First-principles data

| compound | space group | method | magnetic hardness parameter | bound on the energy product [kJ/m³] | spin magnetisation [T] |
|---|---|---|---|---|---|
| MnRu3Al2 | #65 | r2SCAN+SOC | 1.55 | 26 | 0.36 |